Calculated properties

CaP2 (P21/m, no. 11) by AM05 (remark: doubtful: it includes the strain energy of another functional's geometry) => formation energy -0.76 eV/atom
Li2Ni2B (P4/mbm) by DFT-r2SCAN => formation energy -0.19 eV/atom
HfZr3Sb2P2 (P3m1, no. 156) by DFT-r2SCAN => formation energy -1.25 eV/atom
Sr2V0.467Ir0.533O4 (I4/mmm), random alloy by r²SCAN+U (remark: One of its two starts of the spins gave no result, and may have been far lower, so its energies are only upper limits) => formation energy -2.63 eV/atom
Ga2Al2PSb3 (R3m, no. 160) by PET-OMat-S (machine-learned potential) => formation energy -0.17 eV/atom
Nb2V4O9 (Cc, no. 9) by DFT-r2SCAN => formation energy -2.59 eV/atom
RaLaBr5 (C2/c, no. 15) by r²SCAN+rVV10 => formation energy -2.39 eV/atom
Ba2SrRhO6 (C2/m, no. 12) by DFT-r2SCAN => formation energy -2.18 eV/atom
La2InSn3Al4 (Amm2, no. 38) by DFT-PBEsol => formation energy -0.25 eV/atom
CoMoO4Cl (P4/nmm, no. 129) by r²SCAN+U+rVV10 => formation energy -1.41 eV/atom
Cs4UGe8O20 (P21/c) by r²SCAN+U => formation energy -2.16 eV/atom
C4H20B20Te4 (P-1, no. 2) by r²SCAN+rVV10 => formation energy -0.03 eV/atom